DFT results

| Compound | Space group | Method | Mean radius of the first coordination shell around the chlorine site [angstrom] |
|---|---|---|---|
| GaNCl | C2/m | rVV10 | 2.703 |